Calculated properties

ThTcCo [Imma], temperature: 1200 by PET-OMat, by classical dynamics at 300 K -> linear thermal expansion at 300 K in dynamics under a universal potential 10.5 10⁻⁶/K